DFT results

Compound & Space group & Theory & E above hull [meV per atom] & Crystal binding energy relative to isolated atoms [eV per atom] & Total density of states (TDOS) at E_F [per eV per atom] & Bare linear specific-heat coefficient γ_b [mJ/(mol K²)] & Theoretical density [g/cm³] \\
\hline
La3ZrPd12 & P4/mmm & DFT (r2SCAN) & 5 & 4.99 & 0.21 & 8.0 & 10.37 \\